First-principles data

formula & space group & theory & result \\
\hline
Fe3PtSeTe3 & P3m1, No. 156 & SevenNet-0 (machine-learned potential) & conventional cell volume 150.7 Å³; number of formula units Z 1 \\
Y2Co4AlGa3 & Amm2, No. 38 & r2SCAN+rVV10 & volume of the conventional unit cell 315.2 Å³; number of atoms in the cell 20; volume per atom 15.76 Å³ \\
SrZrTi2O7 & C2, No. 5 & PBEsol & unit cell volume (Z = 2) 319.4 Å³ \\
Mg2Ag2BiSb & P-4m2, No. 115 & LDA & unit cell volume (Z = 1) 135.4 Å³ \\